First-principles data

r²SCAN run on Ca2MgZn2 (Immm) finished: average volume per atom = 25 A^3/atom